First-principles data

silver orthosilicate (Ag4SiO4) (P4_2/n), electron carriers; HSE06 with spin–orbit coupling; Seebeck coefficient at 900 K and a carrier concentration of 1e+18 cm⁻³ -607 μV/K; Seebeck coefficient at 900 K and a carrier concentration of 1e+19 cm⁻³ -409 μV/K; Seebeck coefficient at 900 K and a carrier concentration of 1e+20 cm⁻³ -218 μV/K; Seebeck coefficient at 900 K and a carrier concentration of 1e+21 cm⁻³ -70 μV/K
ordered Mg0.5Cd0.5S (Cm); SevenNet-0 (machine-learned potential); atomic volume 25 Å³/atom
TiPdSi (Pnma); r2SCAN; elastic tensor component C44 100 GPa; elastic tensor component C55 98.9 GPa; elastic tensor component C66 122 GPa
GdMg11TiSi11O36 (Pm); r2SCAN; ΔE_f -2.8 eV/atom
SrIn2As2 (P6_3/mmc); HSE06; calculated bandgap energy 0.3 eV
Bi3InS6 (R3m); r2SCAN+rVV10 and r2SCAN; highest electromechanical coupling k² in the thickness-shear mode 20.1 %; maximum effective transverse piezoelectric coefficient e_31,f 2.35 C/m2; highest piezoelectric harvester figure of merit 9.8 GPa
MgRh4Sn3 (I4/mmm); r2SCAN; absorption cross section per unit volume of a small sphere in water from 400 to 700 nm 19 μm²/μm³; absorption cross section per unit volume of a small sphere in water from 700 to 1350 nm 7.4 μm²/μm³
AgAu6Al2 (C2/m); r2SCAN; perceptual lightness L* 91; CIE 1976 a* coordinate -1; CIE 1976 b* coordinate 5; chroma (C*_ab) 5